First-principles data

| formula | space group | case | method | largest paramagnetic-state d-shell local moment at long times [μB] | largest equal-time local magnetic moment of any d shell [μB] |
|---|---|---|---|---|---|
| CuF₆Pt | P-1, no. 2 | Cr at the Pt position (Cr_Pt), on 1 of 6 sublattice sites | PBEsol+DMFT | 2.895 | 3.027 |